Calculated properties

We ran r²SCAN on Lu<sub>3</sub>In<sub>2</sub>Ga<sub>7</sub>O<sub>18</sub> (Cm, #8) and found that its formation energy from the elements is -2.46 eV per atom.
When lithium zinc germanate (Cmc2<sub>1</sub>, #36) is calculated with r²SCAN, the formation energy from the elements is -2.04 eV per atom.
We ran r2SCAN+rVV10 on ordered Sr<sub>0.5</sub>Ca<sub>0.5</sub>I<sub>0.5</sub>Br<sub>1.5</sub> (P2<sub>1</sub>, #4) and found that its formation energy from the elements is -2.23 eV per atom.
When Cs<sub>2</sub>PbB<sub>2</sub>O<sub>5</sub> (C2, #5) is calculated with r²SCAN, the formation energy from the elements is -2.11 eV per atom.